Calculated properties

- tetragonal Hg2Cd (I4/mmm): r²SCAN crystallographic density Dx 11.89 g/cm^3, E_hull (compound itself excluded from the hull) 10 meV/atom, density of states at the Fermi energy 0.28 per eV per atom